Computed values

r2SCAN+SOC run on monoclinic ScP3O9 (Cc), electrons in the conduction band (remark: The electrons are so heavy that they may hop rather than move in bands, which the calculation assumes) finished: Seebeck coefficient at 900 K and a carrier concentration of 1e+18 cm⁻³ = -827 uV/K, Seebeck coefficient at 900 K and a carrier concentration of 1e+19 cm⁻³ = -629 uV/K, Seebeck coefficient at 900 K and a carrier concentration of 1e+20 cm⁻³ = -430 uV/K, Seebeck coefficient at 900 K and a carrier concentration of 1e+21 cm⁻³ = -232 uV/K
HSE06+SOC run on tetragonal BeP2 (beryllium phosphide) (P41212), positive charge carriers (holes) finished: Seebeck coefficient at 900 K and a carrier concentration of 1e+18 cm⁻³ = 706 uV/K, Seebeck coefficient at 900 K and a carrier concentration of 1e+19 cm⁻³ = 508 uV/K, Seebeck coefficient at 900 K and a carrier concentration of 1e+20 cm⁻³ = 314 uV/K, Seebeck coefficient at 900 K and a carrier concentration of 1e+21 cm⁻³ = 149 uV/K
HSE06+SOC run on Cs2Pt (P63/mmc), holes (remark: The holes are so heavy that they may hop rather than move in bands, which the calculation assumes) finished: Seebeck coefficient at 900 K and a carrier concentration of 1e+18 cm⁻³ = 902 uV/K, Seebeck coefficient at 900 K and a carrier concentration of 1e+19 cm⁻³ = 704 uV/K, Seebeck coefficient at 900 K and a carrier concentration of 1e+20 cm⁻³ = 506 uV/K, Seebeck coefficient at 900 K and a carrier concentration of 1e+21 cm⁻³ = 308 uV/K
r2SCAN+SOC run on BiScS3 (R3c), holes (remark: The undoped crystal's own electrons and holes change the coefficient by 10 μV/K or more up to 10¹⁸ per cm³ at 900 K, and the second set's often at heavier doping and lower temperature too. Those values hang on the gap, and on giving electrons and holes the same relaxation time. r2SCAN usually makes a gap too narrow. HSE06 gives these bands a gap of 1.61 eV) finished: Seebeck coefficient at 900 K and a carrier concentration of 1e+18 cm⁻³ = 696 uV/K, Seebeck coefficient at 900 K and a carrier concentration of 1e+19 cm⁻³ = 526 uV/K, Seebeck coefficient at 900 K and a carrier concentration of 1e+20 cm⁻³ = 329 uV/K, Seebeck coefficient at 900 K and a carrier concentration of 1e+21 cm⁻³ = 142 uV/K
r2SCAN+SOC run on monazite-type CaSeO4 (P21/c), electrons in the conduction band finished: Seebeck coefficient at 900 K and a carrier concentration of 1e+18 cm⁻³ = -564 uV/K, Seebeck coefficient at 900 K and a carrier concentration of 1e+19 cm⁻³ = -367 uV/K, Seebeck coefficient at 900 K and a carrier concentration of 1e+20 cm⁻³ = -181 uV/K
r2SCAN+SOC run on claudetite II (As2O3), positive charge carriers (holes) finished: Seebeck coefficient at 900 K and a carrier concentration of 1e+18 cm⁻³ = 706 uV/K, Seebeck coefficient at 900 K and a carrier concentration of 1e+19 cm⁻³ = 508 uV/K, Seebeck coefficient at 900 K and a carrier concentration of 1e+20 cm⁻³ = 312 uV/K, Seebeck coefficient at 900 K and a carrier concentration of 1e+21 cm⁻³ = 129 uV/K
r2SCAN+SOC run on rhombohedral RhNb3(PO4)6 (R3), positive charge carriers (holes) (remark: The undoped crystal's own electrons and holes change the coefficient by 10 μV/K or more up to 10¹⁸ per cm³ at 900 K, and the second set's often at heavier doping and lower temperature too. Those values hang on the gap, and on giving electrons and holes the same relaxation time. r2SCAN usually makes a gap too narrow. HSE06 gives these bands a gap of 3.23 eV; The holes are so heavy that they may hop rather than move in bands, which the calculation assumes) finished: Seebeck coefficient at 900 K and a carrier concentration of 1e+18 cm⁻³ = 715 uV/K, Seebeck coefficient at 900 K and a carrier concentration of 1e+19 cm⁻³ = 598 uV/K, Seebeck coefficient at 900 K and a carrier concentration of 1e+20 cm⁻³ = 399 uV/K
HSE06+SOC run on trigonal SrAgAlF6 (strontium silver aluminum fluoride) (P-31c), positive charge carriers (holes) (remark: The holes are so heavy that they may hop rather than move in bands, which the calculation assumes) finished: Seebeck coefficient at 900 K and a carrier concentration of 1e+18 cm⁻³ = 888 uV/K, Seebeck coefficient at 900 K and a carrier concentration of 1e+19 cm⁻³ = 689 uV/K, Seebeck coefficient at 900 K and a carrier concentration of 1e+20 cm⁻³ = 491 uV/K, Seebeck coefficient at 900 K and a carrier concentration of 1e+21 cm⁻³ = 291 uV/K
HSE06+SOC run on AlSiTe3 (P-31m), holes finished: Seebeck coefficient at 900 K and a carrier concentration of 1e+18 cm⁻³ = 706 uV/K, Seebeck coefficient at 900 K and a carrier concentration of 1e+19 cm⁻³ = 510 uV/K, Seebeck coefficient at 900 K and a carrier concentration of 1e+20 cm⁻³ = 321 uV/K, Seebeck coefficient at 900 K and a carrier concentration of 1e+21 cm⁻³ = 161 uV/K
HSE06+SOC run on rhombohedral SiO2 (R-3), positive charge carriers (holes) (remark: The holes are so heavy that they may hop rather than move in bands, which the calculation assumes) finished: Seebeck coefficient at 900 K and a carrier concentration of 1e+18 cm⁻³ = 824 uV/K, Seebeck coefficient at 900 K and a carrier concentration of 1e+19 cm⁻³ = 626 uV/K, Seebeck coefficient at 900 K and a carrier concentration of 1e+20 cm⁻³ = 427 uV/K, Seebeck coefficient at 900 K and a carrier concentration of 1e+21 cm⁻³ = 228 uV/K
r2SCAN+SOC run on orthorhombic HgCdOSe (Pca21), electrons in the conduction band (remark: The undoped crystal's own electrons and holes change the coefficient by 10 μV/K or more up to 10¹⁸ per cm³ at 300 K, up to 10¹⁹ at 600 K and up to 10¹⁹ at 900 K, and the second set's often at heavier doping and lower temperature too. Those values hang on the overlap, and on giving electrons and holes the same relaxation time. r2SCAN can close a real gap. HSE06 gives these bands a gap of 0.16 eV) finished: Seebeck coefficient at 900 K and a carrier concentration of 1e+18 cm⁻³ = -58 uV/K, Seebeck coefficient at 900 K and a carrier concentration of 1e+19 cm⁻³ = -62 uV/K, Seebeck coefficient at 900 K and a carrier concentration of 1e+20 cm⁻³ = -58 uV/K
r2SCAN+SOC run on orthorhombic Mg2PdO4 (magnesium palladium oxide) (Imma), positive charge carriers (holes) (remark: The undoped crystal's own electrons and holes change the coefficient by 10 μV/K or more up to 10¹⁹ per cm³ at 900 K, and the second set's often at heavier doping and lower temperature too. Those values hang on the gap, and on giving electrons and holes the same relaxation time. r2SCAN usually makes a gap too narrow. HSE06 gives these bands a gap of 2.47 eV) finished: Seebeck coefficient at 900 K and a carrier concentration of 1e+18 cm⁻³ = 278 uV/K, Seebeck coefficient at 900 K and a carrier concentration of 1e+19 cm⁻³ = 560 uV/K, Seebeck coefficient at 900 K and a carrier concentration of 1e+20 cm⁻³ = 374 uV/K, Seebeck coefficient at 900 K and a carrier concentration of 1e+21 cm⁻³ = 184 uV/K
r2SCAN+SOC run on monoclinic C16H6O8Pb2 (C2/m), positive charge carriers (holes) finished: Seebeck coefficient at 900 K and a carrier concentration of 1e+18 cm⁻³ = 688 uV/K, Seebeck coefficient at 900 K and a carrier concentration of 1e+19 cm⁻³ = 490 uV/K, Seebeck coefficient at 900 K and a carrier concentration of 1e+20 cm⁻³ = 291 uV/K, Seebeck coefficient at 900 K and a carrier concentration of 1e+21 cm⁻³ = 91 uV/K
r2SCAN+SOC run on rhombohedral Li3In2(PO4)3 (R-3), electrons in the conduction band finished: Seebeck coefficient at 900 K and a carrier concentration of 1e+18 cm⁻³ = -565 uV/K, Seebeck coefficient at 900 K and a carrier concentration of 1e+19 cm⁻³ = -368 uV/K, Seebeck coefficient at 900 K and a carrier concentration of 1e+20 cm⁻³ = -181 uV/K
HSE06+SOC run on 15R-SiC (R3m), electrons in the conduction band finished: Seebeck coefficient at 900 K and a carrier concentration of 1e+18 cm⁻³ = -613 uV/K, Seebeck coefficient at 900 K and a carrier concentration of 1e+19 cm⁻³ = -416 uV/K, Seebeck coefficient at 900 K and a carrier concentration of 1e+20 cm⁻³ = -225 uV/K, Seebeck coefficient at 900 K and a carrier concentration of 1e+21 cm⁻³ = -78 uV/K
r2SCAN+SOC run on CdZnSi2P4 (I-4), electrons finished: Seebeck coefficient at 900 K and a carrier concentration of 1e+18 cm⁻³ = -647 uV/K, Seebeck coefficient at 900 K and a carrier concentration of 1e+19 cm⁻³ = -450 uV/K, Seebeck coefficient at 900 K and a carrier concentration of 1e+20 cm⁻³ = -261 uV/K, Seebeck coefficient at 900 K and a carrier concentration of 1e+21 cm⁻³ = -111 uV/K
r2SCAN+SOC run on Y2O2(CN2) (P-3m1), electrons finished: Seebeck coefficient at 900 K and a carrier concentration of 1e+18 cm⁻³ = -656 uV/K, Seebeck coefficient at 900 K and a carrier concentration of 1e+19 cm⁻³ = -459 uV/K, Seebeck coefficient at 900 K and a carrier concentration of 1e+20 cm⁻³ = -271 uV/K, Seebeck coefficient at 900 K and a carrier concentration of 1e+21 cm⁻³ = -130 uV/K
r2SCAN+SOC run on triclinic Cd(N2H5)2(SO4)2 (P-1), electrons in the conduction band finished: Seebeck coefficient at 900 K and a carrier concentration of 1e+18 cm⁻³ = -617 uV/K, Seebeck coefficient at 900 K and a carrier concentration of 1e+19 cm⁻³ = -420 uV/K, Seebeck coefficient at 900 K and a carrier concentration of 1e+20 cm⁻³ = -227 uV/K, Seebeck coefficient at 900 K and a carrier concentration of 1e+21 cm⁻³ = -73 uV/K
r2SCAN+SOC run on Ti2Ru3As2 (R3m), holes (remark: The undoped crystal's own electrons and holes change the coefficient by 10 μV/K or more up to 10¹⁸ per cm³ at 600 K and up to 10¹⁹ at 900 K, and the second set's often at heavier doping and lower temperature too. Those values hang on the gap, and on giving electrons and holes the same relaxation time. r2SCAN usually makes a gap too narrow. HSE06 gives these bands a gap of 0.86 eV) finished: Seebeck coefficient at 900 K and a carrier concentration of 1e+18 cm⁻³ = 165 uV/K, Seebeck coefficient at 900 K and a carrier concentration of 1e+19 cm⁻³ = 273 uV/K, Seebeck coefficient at 900 K and a carrier concentration of 1e+20 cm⁻³ = 258 uV/K, Seebeck coefficient at 900 K and a carrier concentration of 1e+21 cm⁻³ = 111 uV/K
HSE06+SOC run on 1T-ZrS2 (P-3m1), electrons finished: Seebeck coefficient at 900 K and a carrier concentration of 1e+18 cm⁻³ = -760 uV/K, Seebeck coefficient at 900 K and a carrier concentration of 1e+19 cm⁻³ = -562 uV/K, Seebeck coefficient at 900 K and a carrier concentration of 1e+20 cm⁻³ = -365 uV/K, Seebeck coefficient at 900 K and a carrier concentration of 1e+21 cm⁻³ = -180 uV/K
HSE06+SOC run on orthorhombic HgCd2Te3 (mercury cadmium telluride) (Cmc21), positive charge carriers (holes) finished: Seebeck coefficient at 900 K and a carrier concentration of 1e+18 cm⁻³ = 506 uV/K, Seebeck coefficient at 900 K and a carrier concentration of 1e+19 cm⁻³ = 408 uV/K, Seebeck coefficient at 900 K and a carrier concentration of 1e+20 cm⁻³ = 220 uV/K, Seebeck coefficient at 900 K and a carrier concentration of 1e+21 cm⁻³ = 73 uV/K
r2SCAN+SOC run on rhombohedral TlBiS2 (thallium bismuth sulfide) (R-3m), electrons in the conduction band (remark: The undoped crystal's own electrons and holes change the coefficient by 10 μV/K or more up to 10¹⁹ per cm³ at 600 K and up to 10¹⁹ at 900 K, and the second set's often at heavier doping and lower temperature too. Those values hang on the gap, and on giving electrons and holes the same relaxation time. r2SCAN usually makes a gap too narrow. HSE06 gives these bands a gap of 0.27 eV) finished: Seebeck coefficient at 900 K and a carrier concentration of 1e+18 cm⁻³ = -61 uV/K, Seebeck coefficient at 900 K and a carrier concentration of 1e+19 cm⁻³ = -191 uV/K, Seebeck coefficient at 900 K and a carrier concentration of 1e+20 cm⁻³ = -174 uV/K
HSE06+SOC run on C15 Laves phase BaPd2, positive charge carriers (holes) finished: Seebeck coefficient at 900 K and a carrier concentration of 1e+18 cm⁻³ = -43 uV/K, Seebeck coefficient at 900 K and a carrier concentration of 1e+19 cm⁻³ = -42 uV/K, Seebeck coefficient at 900 K and a carrier concentration of 1e+20 cm⁻³ = -38 uV/K, Seebeck coefficient at 900 K and a carrier concentration of 1e+21 cm⁻³ = 20 uV/K
r2SCAN+SOC run on trigonal MgInGaF6 (magnesium indium gallium fluoride) (P312), electrons in the conduction band finished: Seebeck coefficient at 900 K and a carrier concentration of 1e+18 cm⁻³ = -728 uV/K, Seebeck coefficient at 900 K and a carrier concentration of 1e+19 cm⁻³ = -529 uV/K, Seebeck coefficient at 900 K and a carrier concentration of 1e+20 cm⁻³ = -332 uV/K, Seebeck coefficient at 900 K and a carrier concentration of 1e+21 cm⁻³ = -147 uV/K
HSE06+SOC run on MgSnTeO6 (P321), electrons finished: Seebeck coefficient at 900 K and a carrier concentration of 1e+18 cm⁻³ = -498 uV/K, Seebeck coefficient at 900 K and a carrier concentration of 1e+19 cm⁻³ = -303 uV/K, Seebeck coefficient at 900 K and a carrier concentration of 1e+20 cm⁻³ = -129 uV/K
r2SCAN+SOC run on cubic Sr2MgWO6, positive charge carriers (holes) finished: Seebeck coefficient at 900 K and a carrier concentration of 1e+18 cm⁻³ = 847 uV/K, Seebeck coefficient at 900 K and a carrier concentration of 1e+19 cm⁻³ = 649 uV/K, Seebeck coefficient at 900 K and a carrier concentration of 1e+20 cm⁻³ = 451 uV/K, Seebeck coefficient at 900 K and a carrier concentration of 1e+21 cm⁻³ = 253 uV/K
r2SCAN+SOC run on orthorhombic Ag3AsS4 (Pmn21), electrons in the conduction band (remark: The undoped crystal's own electrons and holes change the coefficient by 10 μV/K or more up to 10¹⁸ per cm³ at 900 K, and the second set's often at heavier doping and lower temperature too. Those values hang on the gap, and on giving electrons and holes the same relaxation time. r2SCAN usually makes a gap too narrow. HSE06 gives these bands a gap of 1.56 eV) finished: Seebeck coefficient at 900 K and a carrier concentration of 1e+18 cm⁻³ = -403 uV/K, Seebeck coefficient at 900 K and a carrier concentration of 1e+19 cm⁻³ = -249 uV/K, Seebeck coefficient at 900 K and a carrier concentration of 1e+20 cm⁻³ = -110 uV/K
HSE06+SOC run on orthorhombic intermetallic IrGa2 (Cmcm), electrons in the conduction band finished: Seebeck coefficient at 900 K and a carrier concentration of 1e+18 cm⁻³ = 5 uV/K, Seebeck coefficient at 900 K and a carrier concentration of 1e+19 cm⁻³ = 5 uV/K, Seebeck coefficient at 900 K and a carrier concentration of 1e+20 cm⁻³ = 6 uV/K, Seebeck coefficient at 900 K and a carrier concentration of 1e+21 cm⁻³ = 8 uV/K
r2SCAN+SOC run on tetragonal Ag2CuPSe4 (I-4), electrons in the conduction band (remark: The undoped crystal's own electrons and holes change the coefficient by 10 μV/K or more up to 10¹⁸ per cm³ at 900 K, and the second set's often at heavier doping and lower temperature too. Those values hang on the gap, and on giving electrons and holes the same relaxation time. r2SCAN usually makes a gap too narrow. HSE06 gives these bands a gap of 1.22 eV) finished: Seebeck coefficient at 900 K and a carrier concentration of 1e+18 cm⁻³ = -246 uV/K, Seebeck coefficient at 900 K and a carrier concentration of 1e+19 cm⁻³ = -208 uV/K, Seebeck coefficient at 900 K and a carrier concentration of 1e+20 cm⁻³ = -126 uV/K
r2SCAN+SOC run on Mg2HfZrN4 (P2/m), electrons finished: Seebeck coefficient at 900 K and a carrier concentration of 1e+18 cm⁻³ = -639 uV/K, Seebeck coefficient at 900 K and a carrier concentration of 1e+19 cm⁻³ = -441 uV/K, Seebeck coefficient at 900 K and a carrier concentration of 1e+20 cm⁻³ = -249 uV/K, Seebeck coefficient at 900 K and a carrier concentration of 1e+21 cm⁻³ = -92 uV/K
r2SCAN+SOC run on rhombohedral Bi2TeI (R-3m), electrons in the conduction band (remark: The undoped crystal's own electrons and holes change the coefficient by 10 μV/K or more up to 10²⁰ per cm³ at 300 K, up to 10²⁰ at 600 K and up to 10²⁰ at 900 K, and the second set's often at heavier doping and lower temperature too. Those values hang on the overlap, and on giving electrons and holes the same relaxation time. r2SCAN can close a real gap. HSE06 gives these bands no gap) finished: Seebeck coefficient at 900 K and a carrier concentration of 1e+20 cm⁻³ = -17 uV/K, Seebeck coefficient at 900 K and a carrier concentration of 1e+21 cm⁻³ = -45 uV/K
r2SCAN+SOC run on orthorhombic Hg2ZnO3 (mercury zinc oxide) (Cmc21), electrons in the conduction band (remark: The undoped crystal's own electrons and holes change the coefficient by 10 μV/K or more up to 10¹⁹ per cm³ at 300 K, up to 10²⁰ at 600 K and up to 10²⁰ at 900 K, and the second set's often at heavier doping and lower temperature too. Those values hang on the gap, and on giving electrons and holes the same relaxation time. r2SCAN usually makes a gap too narrow. HSE06 gives these bands a gap of 0.08 eV) finished: Seebeck coefficient at 900 K and a carrier concentration of 1e+18 cm⁻³ = -57 uV/K, Seebeck coefficient at 900 K and a carrier concentration of 1e+19 cm⁻³ = -62 uV/K, Seebeck coefficient at 900 K and a carrier concentration of 1e+20 cm⁻³ = -92 uV/K